formula	space group	functional	result
Nb3Cr	C2/m	r²SCAN	volume of the conventional unit cell (Z = 2) 131.4 Å³
orthorhombic Sr2BeAs2	Cmc21, No. 36	r²SCAN+SOC	volume of the conventional unit cell 533.6 Å³; number of formula units Z 4; volume per atom 26.68 Å³
rhombohedral Ti2V3Cu	R-3m, No. 166	HSE06	volume of the conventional unit cell (hexagonal axes) 255.5 Å³; number of formula units Z 3; volume per atom 14.20 Å³
tetragonal Ti6NbZn	P4/mmm, No. 123	r²SCAN	volume of the conventional unit cell (8 atoms) 135.6 Å³
tetragonal BaSnTe2	P4/mmm, No. 123	LDA	volume of the conventional unit cell 144.5 Å³; number of atoms in the cell 4
AgPt3Cu2Al3	Pmm2	PBEsol	volume of the conventional unit cell 147.3 Å³; number of atoms in the cell 9
LiNbO3-type LiTaO3	-	SevenNet-l3i5 (machine-learned potential)	volume of the conventional unit cell (hexagonal axes) 327.4 Å³; number of atoms in the cell 30
NbN	I41md	rev-vdW-DF2	volume of the conventional unit cell 88.03 Å³; number of formula units Z 4; volume per atom 11.00 Å³